Simulation summary

| Compound | Space group | Case | Functional | (+/0) charge transition level above the VBM [eV] | (0/-) charge transition level above the VBM [eV] | (-/2-) charge transition level above the VBM [eV] |
|---|---|---|---|---|---|---|
| monoclinic HfO2 | P21/c | defect pair of substitutional W on the Hf site and substitutional Y on the Hf site (W_{Hf}–Y_{Hf}) | PBE0 | 3.42 | 4.09 | 5.56 |